First-principles data

We ran DFT-r2SCAN on Hf3ZrN2 (C2/m) and found that its E_above_hull is 9 meV/atom, its cohesive energy of the solid is 7.08 eV/atom, its total density of states (TDOS) at EF is 0.73 per eV per atom, its band value of the electronic specific heat coefficient is 10.38 mJ/(mol K²), its calculated density is 11.52 g/cc and its formation energy E_f calculated with spin–orbit coupling (SOC) is -1.358 eV/atom.

We ran DFT-r2SCAN on Ba2Ag3Ga5 (P-4m2) and found that its E_above_hull is 34 meV/atom, its cohesive energy of the solid is 3.05 eV/atom, its total density of states (TDOS) at EF is 0.41 per eV per atom, its band value of the electronic specific heat coefficient is 9.8 mJ/(mol K²) and its calculated density is 6.76 g/cc.

When monoclinic CaSc5Bi6 (C2/m) is calculated with r2SCAN+rVV10, the E_above_hull is 20 meV/atom, the cohesive energy of the solid is 4.07 eV/atom, the total density of states (TDOS) at EF is 0.19 per eV per atom, the band value of the electronic specific heat coefficient is 5.5 mJ/(mol K²), the calculated density is 7.58 g/cc and the formation energy E_f calculated with spin–orbit coupling (SOC) is -0.848 eV/atom.

We ran DFT-r2SCAN on YAu7Ga5 (Imm2) and found that its E_above_hull is 97 meV/atom, its cohesive energy of the solid is 3.54 eV/atom, its total density of states (TDOS) at EF is 0.21 per eV per atom, its band value of the electronic specific heat coefficient is 6.5 mJ/(mol K²), its calculated density is 12.97 g/cc and its formation energy E_f calculated with spin–orbit coupling (SOC) is -0.297 eV/atom.